{"formula": "Zr2TiS2Se4", "sg": "P3m1", "case": "neutral F interstitial, 36-atom cell, from the pure elements", "xc": "LDA", "remark": "doubtful: it includes the strain energy of another functional's geometry", "energy of formation [eV]": -2.46}